Computed values

compound; symmetry; functional; result
RuFeY; Imma, No. 74; DFT (r2SCAN); "energy above the hull (EAH) 3 meV/atom; cohesive energy 5.24 eV atom⁻¹; total density of states (TDOS) at EF 0.73 per eV per atom; bare Sommerfeld coefficient 5.13 mJ/(mol K²); mass density 7.87 g cm⁻³"
La9YSn2; P4/mmm; DFT (r2SCAN); "energy above the hull (EAH) 35 meV/atom; cohesive energy 4.18 eV atom⁻¹; total density of states (TDOS) at EF 1.11 per eV per atom; bare Sommerfeld coefficient 31.3 mJ/(mol K²); mass density 6.45 g cm⁻³; E_form (SOC) -0.343 eV atom⁻¹"
Cu3RuLa2Ge4; P-4m2, No. 115; DFT (r2SCAN); "energy above the hull (EAH) 88 meV/atom; cohesive energy 4.68 eV atom⁻¹; total density of states (TDOS) at EF 0.44 per eV per atom; bare Sommerfeld coefficient 10.5 mJ/(mol K²); mass density 7.85 g cm⁻³"
In3Ag2Ba; Cmcm, No. 63; DFT (r2SCAN); "energy above the hull (EAH) 40 meV/atom; cohesive energy 2.85 eV atom⁻¹; total density of states (TDOS) at EF 0.26 per eV per atom; bare Sommerfeld coefficient 3.72 mJ/(mol K²); mass density 7.37 g cm⁻³"
IrRhMnZr; F-43m, No. 216; DFT (r2SCAN); "energy above the hull (EAH) 5 meV/atom; cohesive energy 6.14 eV atom⁻¹; total density of states (TDOS) at EF 0.26 per eV per atom; bare Sommerfeld coefficient 2.44 mJ/(mol K²); mass density 11.43 g cm⁻³; E_form (SOC) -0.757 eV atom⁻¹"
Pt3CoFe2; Cmmm, No. 65; DFT (r2SCAN); "energy above the hull (EAH) 24 meV/atom; cohesive energy 5.47 eV atom⁻¹; total density of states (TDOS) at EF 0.65 per eV per atom; bare Sommerfeld coefficient 9.12 mJ/(mol K²); mass density 15.22 g cm⁻³; E_form (SOC) -0.271 eV atom⁻¹"
AlZnLa; Pnma, No. 62; DFT (r2SCAN); "energy above the hull (EAH) 0.0 meV/atom; cohesive energy 3.48 eV atom⁻¹; total density of states (TDOS) at EF 0.29 per eV per atom; bare Sommerfeld coefficient 2.07 mJ/(mol K²); mass density 5.57 g cm⁻³"
AuPd8Se2; Cm, No. 8; DFT (r2SCAN); "energy above the hull (EAH) 53 meV/atom; cohesive energy 3.88 eV atom⁻¹; total density of states (TDOS) at EF 0.61 per eV per atom; bare Sommerfeld coefficient 15.7 mJ/(mol K²); mass density 11.32 g cm⁻³; E_form (SOC) -0.120 eV atom⁻¹"